First-principles data

| Formula | Symmetry | Case | Method | Remark | Result | experiment |
|---|---|---|---|---|---|---|
| B$_2$ClBr$_5$ | Pm | at 4 GPa | HSE06+BSE | - | E$_b$ (lowest direct exciton) 1.594 eV; refractive index at 589 nm including excitonic effects 2.116 | - |
| PdP2S6 | C2 | - | r2SCAN and r2SCAN+rVV10 | signs depend on the cell's orientation | linear EO (Pockels) coefficient r$_{41}$ -0.21 pm/V; linear EO (Pockels) coefficient r$_{63}$ -0.05 pm/V | - |
| C2H10N2O5 | P21212 | at 2 GPa | TASK | doubtful | hole effective mass m$_h$* harmonically averaged over directions 5.261 m_e | - |
| CdRh$_2$O$_4$ | I4$_1$/amd | Pt at the Rh position (Pt$_{Rh}$), 1 in every 8 substituted | r2SCAN | doubtful | energy of substitution 2.07 eV | - |
| vertical CaI$_2$/CdI$_2$ heterostructure of monolayers | - | - | r2SCAN+rVV10 with HSE06 band edges | this method failed a lab check: barrier for holes | valence band offset of CdI$_2$ with respect to CaI$_2$ 0.424 eV | - |
| KNaAl$_2$O(AsO$_4$)$_2$ | Pnma | at a temperature of 300 K | r2SCAN | - | frequency below which phonons contribute 90% of κ$_L$ in 100 nm grains 552 1/cm | - |
| Rb$_3$Ho$_2$TmTe$_6$ | C2/m | - | r2SCAN+rVV10 | - | heat of formation -1.64 eV atom⁻¹ | - |
| ZrPdNiSn | F$\bar{4}$3m | - | SevenNet-0 (machine-learned potential) | - | volume per atom 17.2 Å3/atom | - |
| Nb4CrSi3 | I4/mcm | (321) surface | r2SCAN | on (321), with the saddle 0.82 eV below the gas | dissociative adsorption barrier of gas-phase H$_2$O (r2SCAN) 0.00 eV | - |
| Ruddlesden-Popper NaYTiO$_4$ | Pbcm | (100)-oriented surface, Na-terminated, with O beneath | r2SCAN | - | surface energy 0.47 J/m^2 | - |
| 9R-ZnS | R3m | - | HSE06 | - | calculated smallest valence-to-conduction band gap at the same k-point 3.439 eV | ZnS (sphalerite, F-43m): band gap 3.6 eV |
| Sc$_3$RhC$_4$ | C2/m | (001)-oriented surface, terminated by 2 C, with 2 Sc, 2 C and Rh beneath and, on the other side, Rh-terminated, with Sc beneath | r2SCAN | - | average surface energy 1.86 J/m^2; tensile surface stress averaged over both faces and all in-plane directions 0.0 N/m | - |
| Pb$_x$Ni$_{1-x}$S (x = 0.875) | Fm$\bar{3}$m | random substitutional alloy | HSE06 | - | calculated band gap 0.91 eV | - |
| Nb$_2$CrRh$_9$ | P4/mmm | - | r2SCAN | - | heat of formation -0.41 eV atom⁻¹ | - |
| Cu3V4O12 | Im-3 | - | r2SCAN+U | - | principal EFG component V$_{zz}$ at the Cu site -9.37 ×10²¹ V/m²; asymmetry parameter η of the Cu EFG tensor 0.02; modulus of the copper nuclear quadrupole coupling e²Qq/h 49.9 MHz; highest Cu NQR frequency 24.9 MHz; principal EFG component V$_{zz}$ at the V site 1.35 ×10²¹ V/m²; asymmetry parameter η of the V EFG tensor 0.00 | - |
| Ta$_2$S$_5$ | Cmmm | - | PBEsol | - | D(E) averaged from about 0.2 eV below to about 0.2 eV above E$_F$ 0.529 states/eV per atom; G$_H$ 39.53 GPa; E$_{VRH}$ 102.4 GPa; Poisson's ratio from the Hill-averaged bulk and shear moduli 0.295; longitudinal wave velocity of the polycrystalline aggregate 5.110 km s⁻¹; transverse wave speed c$_T$ in a polycrystalline solid 2.756 km s⁻¹ | - |
| Ta$_2$WCu | - | film, in (110) orientation,, approx. thickness 9 Å, Pt instead of the outermost Cu | HISS | - | D(E) averaged from about 0.2 eV below to about 0.2 eV above E$_F$ 0.601 states/eV per atom | - |
| Pd$_5$BiAs | P4/mmm | - | r2SCAN | - | electron occupation of the 4s subshell per arsenic atom 1.6; mean energy of the filled arsenic 4s states measured from the Fermi level -12.43 eV; electron occupation of the 4p subshell per arsenic atom 3.4; mean energy of the filled arsenic 4p states measured from the Fermi level -5.16 eV | - |
| La3AgSiS7 | P63 | Sr on Ag's site, in the growth that favours it most | r2SCAN with HSE06 band edges | - | defect formation enthalpy with the Fermi energy at midgap 1.84 eV | - |
| tetragonal WO3 | P4/ncc | electrons | r2SCAN + spin-orbit coupling | - | peak thermoelectric power factor per relaxation time at room temperature 14 ×10¹⁰ W/(m K² s); peak thermoelectric power factor per relaxation time at 600 K 28 ×10¹⁰ W/(m K² s); peak thermoelectric power factor per relaxation time at 900 K 40 ×10¹⁰ W/(m K² s) | - |
| Sr$_3$Pd$_4$As$_4$ | Pmmm | - | r2SCAN | - | Sr-4d N(E$_F$) per eV per Sr atom 0.21; Pd-4d N(E$_F$) per eV per Pd atom 0.22; As-4s N(E$_F$) per eV per As atom 0.022; As-4p N(E$_F$) per eV per As atom 0.39 | - |
| Ta$_2$VRu$_5$ | Pbam | - | r2SCAN | - | principal EFG component V$_{zz}$ at the Ta site -4.91 ×10²¹ V/m²; asymmetry parameter η of the Ta EFG tensor 0.98; modulus of the tantalum nuclear quadrupole coupling e²Qq/h 376 MHz; highest Ta NQR frequency 72.2 MHz; principal EFG component V$_{zz}$ at the V site 3.43 ×10²¹ V/m²; asymmetry parameter η of the V EFG tensor 0.60 | - |
| NaLuCu$_2$P$_2$ | P$\bar{3}$m1 | - | r2SCAN | - | wavelength of the reflectance dip 410 nm; reflectance R(λ$_{dip}$) 30 % | - |
| Cu$_5$Au$_2$Si | I4/mmm | - | r2SCAN | - | electron occupation of the 3d subshell per copper atom 9.8; mean energy of the filled copper 3d states measured from the Fermi level -3.25 eV; electron occupation of the 5d subshell per gold atom 9.7; mean energy of the filled gold 5d states measured from the Fermi level -4.79 eV; electron occupation of the 3p subshell per silicon atom 3.5; mean energy of the filled silicon 3p states measured from the Fermi level -4.48 eV | - |
| Nb$_5$Pd$_4$P$_4$ | I4/m | - | r2SCAN | - | root-mean-square displacement of niobium along the c axis at 298 K 0.072 angstrom; root mean square atomic displacement (Nb, ⊥ c, 298 K) 0.066 angstrom; root-mean-square displacement of palladium along the c axis at 298 K 0.069 angstrom; root mean square atomic displacement (Pd, ⊥ c, 298 K) 0.074 angstrom; root-mean-square displacement of phosphorus along the c axis at 298 K 0.063 angstrom; root mean square atomic displacement (P, ⊥ c, 298 K) 0.070 angstrom | - |
| amorphous 88.7Ta$_2$O$_5$·11.3HfO$_2$ | - | - | r2SCAN with HSE06's shift | a learned potential made the glass | calculated optical band gap (Tauc) 4.668 eV; refractive index (633 nm) 2.106 | - |
| NaIO$_3$ | Pmn2$_1$ | - | DSH | - | onset energy of strong light absorption (abs. coeff. 10/μm) 4.688 eV; power reflection coefficient at 589 nm 9.707 %; refractive index at a wavelength of 589 nm 1.905; 589 nm extinction coefficient 0.000; refractive index at a wavelength of 193 nm 2.160; 193 nm extinction coefficient 0.963 | NaIO3 (orthorhombic, Pnma): refractive index 1.63 (at 589 nm, middle principal value) |
| IrCuHgGa | I$\bar{4}$m2 | - | PET-MAD-S 1.6 (machine-learned potential) | doubtful: it relaxed to a cell whose proportions differ from the given one's by over 8%; without LO-TO splitting | top zone-centre optical mode 175 1/cm | - |
| Zr$_3$TiRh$_2$ | P4mm | - | r2SCAN | - | Re ε$_r$ at 633 nm wavelength -1.5; dielectric loss factor ε″ at 633 nm wavelength 31 | - |
| Zr4NbC5 | I4/mmm | - | r2SCAN | - | net transport spin polarization along the majority-spin direction 0.00 %; lowest plasma frequency ω$_p$ along any direction 4.17 eV; maximum plasma frequency over all directions 4.50 eV; ρ$_{0λ}$ 18.0 10⁻¹⁶ Ω m²; ρλ figure of merit along the optimum axis 16.8 10⁻¹⁶ Ω m²; ρλ along the worst axis 18.7 10⁻¹⁶ Ω m² | - |
| Mg$_2$Ir$_3$PtGe$_4$ | P$\bar{4}$m2 | - | r2SCAN | - | minimum iridium–germanium bond distance d$_{min}$ 2.41 angstrom; minimum platinum–germanium bond distance d$_{min}$ 2.48 angstrom; minimum magnesium–iridium bond distance d$_{min}$ 3.05 angstrom | - |
| AgMnPO$_4$ | P$\bar{1}$ | (010)-oriented surface, Ag-terminated, with O (out of AgO), Ag (out of AgO) and PO beneath, from the bulk band edges | HSE06 | - | conduction band minimum below the vacuum level 2.92 eV | - |